DFT results

C4TaTi3 in No. 221 was studied in r2SCAN, where its Cv (T = 50 K) equals 10.4 J/(mol K), its Cv (T = 100 K) equals 41.6 J/(mol K), its Cv (T = 200 K) equals 100.8 J/(mol K), its Cv (T = 298 K) equals 139.2 J/(mol K), its Cv (T = 600 K) equals 180.0 J/(mol K) and its Cv (T = 1000 K) equals 192.0 J/(mol K).
tolovkite (IrSSb) was studied in r2SCAN, where its Cv (T = 50 K) equals 14.4 J/(mol K), its Cv (T = 100 K) equals 38.4 J/(mol K), its Cv (T = 200 K) equals 60.9 J/(mol K), its Cv (T = 298 K) equals 67.8 J/(mol K), its Cv (T = 600 K) equals 72.9 J/(mol K) and its Cv (T = 1000 K) equals 74.1 J/(mol K).
Br5Nb in No. 2 was studied in r2SCAN+rVV10, where its Cv (T = 50 K) equals 73.2 J/(mol K), its Cv (T = 100 K) equals 112.2 J/(mol K), its Cv (T = 200 K) equals 136.8 J/(mol K), its Cv (T = 298 K) equals 143.4 J/(mol K), its Cv (T = 600 K) equals 148.2 J/(mol K) and its Cv (T = 1000 K) equals 148.8 J/(mol K). When Br5Nb (phase not stated) is measured, the heat capacity is 37.212 cal/(mol K) (298 K).
Within r2SCAN+rVV10, K2NiF4-type CdCl4Cs2 is found to have a Cv (T = 50 K) of 93.8 J/(mol K), a Cv (T = 100 K) of 140.0 J/(mol K), a Cv (T = 200 K) of 163.8 J/(mol K), a Cv (T = 298 K) of 169.4 J/(mol K), a Cv (T = 600 K) of 173.6 J/(mol K) and a Cv (T = 1000 K) of 174.3 J/(mol K).
Within r2SCAN, B20 AlPd is found to have a Cv (T = 50 K) of 10.0 J/(mol K), a Cv (T = 100 K) of 26.4 J/(mol K), a Cv (T = 200 K) of 41.0 J/(mol K), a Cv (T = 298 K) of 45.4 J/(mol K), a Cv (T = 600 K) of 48.8 J/(mol K) and a Cv (T = 1000 K) of 49.4 J/(mol K).
ErCrO3 in Pnma was studied in r2SCAN+U, where its Cv (T = 50 K) equals 13.0 J/(mol K), its Cv (T = 100 K) equals 34.5 J/(mol K), its Cv (T = 200 K) equals 73.0 J/(mol K), its Cv (T = 298 K) equals 94.0 J/(mol K), its Cv (T = 600 K) equals 115.5 J/(mol K) and its Cv (T = 1000 K) equals 121.0 J/(mol K).
Within r2SCAN+rVV10, Eu2IP in No. 166 is found to have a Cv (T = 50 K) of 50.0 J/(mol K), a Cv (T = 100 K) of 77.2 J/(mol K), a Cv (T = 200 K) of 92.4 J/(mol K), a Cv (T = 298 K) of 96.4 J/(mol K), a Cv (T = 600 K) of 98.8 J/(mol K) and a Cv (T = 1000 K) of 99.6 J/(mol K).
Within r2SCAN, BaO4Sn3 in No. 190 is found to have a Cv (T = 50 K) of 53.6 J/(mol K), a Cv (T = 100 K) of 100.8 J/(mol K), a Cv (T = 200 K) of 148.8 J/(mol K), a Cv (T = 298 K) of 170.4 J/(mol K), a Cv (T = 600 K) of 191.2 J/(mol K) and a Cv (T = 1000 K) of 196.0 J/(mol K).
Fe2K2O5Rb4 in No. 12 was studied in r2SCAN+U, where its Cv (T = 50 K) equals 118 J/(mol K), its Cv (T = 100 K) equals 205 J/(mol K), its Cv (T = 200 K) equals 268 J/(mol K), its Cv (T = 298 K) equals 291 J/(mol K), its Cv (T = 600 K) equals 315 J/(mol K) and its Cv (T = 1000 K) equals 321 J/(mol K).
FeSe2V in No. 115 was studied in r2SCAN+rVV10, where its Cv (T = 50 K) equals 27.2 J/(mol K), its Cv (T = 100 K) equals 58.8 J/(mol K), its Cv (T = 200 K) equals 84.8 J/(mol K), its Cv (T = 298 K) equals 92.4 J/(mol K), its Cv (T = 600 K) equals 98.0 J/(mol K) and its Cv (T = 1000 K) equals 99.2 J/(mol K).
F4HKOTe in No. 4 was studied in r2SCAN, where its Cv (T = 50 K) equals 50.4 J/(mol K), its Cv (T = 100 K) equals 90.4 J/(mol K), its Cv (T = 200 K) equals 134.4 J/(mol K), its Cv (T = 298 K) equals 156.0 J/(mol K), its Cv (T = 600 K) equals 179.2 J/(mol K) and its Cv (T = 1000 K) equals 188.0 J/(mol K).
Within r2SCAN, AgCuF6 in No. 148 is found to have a Cv (T = 50 K) of 28.8 J/(mol K), a Cv (T = 100 K) of 80.0 J/(mol K), a Cv (T = 200 K) of 141.6 J/(mol K), a Cv (T = 298 K) of 168.0 J/(mol K), a Cv (T = 600 K) of 190.4 J/(mol K) and a Cv (T = 1000 K) of 196.0 J/(mol K).